First-principles data

At the DFT-r2SCAN level, Al2GeN4Zn (No. 111) shows a cell volume V (Z = 1) of 86.56 Å³.
At the PET-MAD-S 1.6 (machine-learned potential) level, Ca4ClSbTe2 (No. 139) shows a unit cell volume (Z = 2) of 501.8 Å³ and a volume per atom of 31.36 Å³.
At the DFT-PBEsol level, TaNb2Ni2Al7 (Cm) shows a cell volume V (24 atoms) of 358.1 Å³.
According to DFT-r2SCAN, FeMnO3 (No. 1) has a unit cell volume (Z = 4) of 199.4 Å³.